At the r2SCAN meta-GGA level, an electron trapped by its own lattice distortion in HfZrO4 (hafnium zirconate) in Cmmm, orthorhombic shows a trapping energy of 0.37 eV, a level below conduction band of 1.27 eV, a distortion energy of 0.90 eV and a hopping barrier of 0.03 eV.
At the r2SCAN meta-GGA level, an electron trapped by its own lattice distortion in ε-bismuth sesquioxide (remark: no self-trapped carrier was found) shows a trapping energy of 0.00 eV.
At the r2SCAN meta-GGA level, an electron trapped by its own lattice distortion in P10Si7Sr in P1, triclinic (remark: no self-trapped carrier was found) shows a trapping energy of 0.00 eV.
At the r2SCAN+rVV10 level, a self-trapped hole (STH) in 3R-molybdenum(IV) selenide (remark: no self-trapped carrier was found) shows a trapping energy of 0.00 eV.
At the r2SCAN meta-GGA level, an electron trapped by its own lattice distortion in skutterudite cobalt triarsenide (remark: no self-trapped carrier was found) shows a trapping energy of 0.00 eV.
According to r2SCAN meta-GGA, an electron trapped by its own lattice distortion in tetragonal dicopper sulfide (remark: no self-trapped carrier was found) has a trapping energy of 0.00 eV.
At the r2SCAN+rVV10 level, a self-trapped electron in TeSe3O in P1 shows a trapping energy of 0.30 eV, a level below conduction band of 0.84 eV and a distortion energy of 0.54 eV.
According to r2SCAN meta-GGA, an electron trapped by its own lattice distortion in AgCaS3Sc in P21/m, monoclinic (remark: no self-trapped carrier was found) has a trapping energy of 0.00 eV.
According to r2SCAN meta-GGA, an electron trapped by its own lattice distortion in CuS2Y in Pnma, orthorhombic (remark: no self-trapped carrier was found) has a trapping energy of 0.00 eV.
According to r2SCAN meta-GGA, a self-trapped electron in AgNiSbS3 in P212121 (remark: no self-trapped carrier was found) has a trapping energy of 0.00 eV.
At the r2SCAN meta-GGA level, an electron trapped by its own lattice distortion in Cu2MgSe3SiTe in Cm, monoclinic (remark: no self-trapped carrier was found) shows a trapping energy of 0.00 eV.
At the r2SCAN+rVV10 level, a self-trapped hole (STH) in InSe3Si in C2/m, monoclinic (remark: no self-trapped carrier was found) shows a trapping energy of 0.00 eV.